Simulation summary

| Crystal | Symmetry | System | Method | Thermopower at 600 K for a doping level of 1e+18 cm⁻³ [μV/K] | Thermopower at 600 K for a doping level of 1e+19 cm⁻³ [μV/K] | Thermopower at 600 K for a doping level of 1e+20 cm⁻³ [μV/K] | Thermopower at 600 K for a doping level of 1e+21 cm⁻³ [μV/K] |
|---|---|---|---|---|---|---|---|
| tetragonal Ga2 S4 Sb1 | P4/nnc | electrons in the conduction band | HSE06 with spin–orbit coupling | -707 | -509 | -310 | -110 |